Mg3Pd2PtGa3 (P-62m)
functional: r2SCAN meta-GGA
volume: 17 Å³ per atom

MgNiGa6 (R-3m)
functional: r2SCAN meta-GGA
field gradient Vzz (Mg): 1.38 ×10²¹ V/m²
field gradient's asymmetry (Mg): 0.00
quadrupole coupling size (Mg): 6.65 MHz
highest NQR line (Mg): 2.00 MHz
field gradient Vzz (Ni): -1.02 ×10²¹ V/m²
field gradient's asymmetry (Ni): 0.00